Calculated properties

lithium nickel silicate in No. 7 by r²SCAN+U shifted to the HSE06 gap → refractive index at 589 nm (nearly perpendicular to the ab plane) 1.69, refractive index at 589 nm (along b) 1.71, refractive index at 589 nm (at 5° from a) 1.71
Na4InIr3S8 in No. 166 by r²SCAN shifted to the HSE06 gap → refractive index at 589 nm (across c) 3.05, refractive index at 589 nm (along c) 2.57
ZnIn2Te2S2 in No. 5 by r²SCAN+rVV10 shifted to the HSE06 gap → refractive index at 589 nm (along b) 2.99, refractive index at 589 nm (at 29° from c) 3.06, refractive index at 589 nm (at 15° from a) 3.21
AgHgTeI in R3m by r²SCAN+rVV10 shifted to the HSE06 gap → refractive index at 589 nm (across c) 2.73, refractive index at 589 nm (along c) 2.74